Calculated properties

Within DFT (r2SCAN), F18 La5 Lu1 [P1, No. 1] is found to have a total magnetic moment per formula unit of 0.00 μB. Within DFT (r2SCAN), Al2 Mg3 Si1 Y3 [P-6, No. 174] is found to have a total magnetic moment per formula unit of 0.00 μB. Within DFT (r2SCAN), Ge1 Sn1 Zr1 [Immm, No. 71] is found to have a total magnetic moment per formula unit of 0.00 μB. BaPt2O4 [P-1] was studied in DFT (r2SCAN), where its total magnetic moment per formula unit equals 0.00 μB. Ba5 Ga6 O14 [Cmc2_1, No. 36] was studied in r2SCAN+rVV10, where its total magnetic moment per formula unit equals 0.00 μB. C1 Nb2 S2 [R-3m, No. 166] was studied in r2SCAN+D3, where its total magnetic moment per formula unit equals 0.00 μB. Al1 B4 Mn2 W1 [Pmmm, No. 47] was studied in HISS (remark: another spin order may be lower), where its total magnetic moment per formula unit equals 5.02 μB. VO2 (vanadium dioxide) [I4/mmm, No. 139] was studied in DFT (r2SCAN) (remark: other calculations of this phase find no net moment), where its total magnetic moment per formula unit equals 1.00 μB. Sb1 Sc4 Te3 [Cmmm, No. 65] was studied in r2SCAN+rVV10, where its total magnetic moment per formula unit equals 0.00 μB. Rh7Pt2 [C2/m] was studied in rev-vdW-DF2, where its total magnetic moment per formula unit equals 0.00 μB. Y2MnS4 [Cmc21] was studied in DFT (r2SCAN), where its total magnetic moment per formula unit equals 0.00 μB. cubic MnZrF6 [Fm-3m] was studied in hybrid DFT (HSE06) (remark: other calculations of this phase find no net moment), where its total magnetic moment per formula unit equals 5.00 μB. Bi2FeO5 [P21] was studied in r2SCAN+U+rVV10 (remark: the magnetic order is undecided), where its total magnetic moment per formula unit equals 1.33 μB. InSe (indium monoselenide) [R-3m, No. 166] was studied in rev-vdW-DF2, where its total magnetic moment per formula unit equals 0.00 μB. Br6 Na2 Zr1 [P-31m, No. 162] was studied in DFT (r2SCAN), where its total magnetic moment per formula unit equals 0.00 μB. Ba1 O6 Pb1 Zr2 [R3, No. 146] was studied in hybrid DFT (HSE06), where its total magnetic moment per formula unit equals 0.00 μB.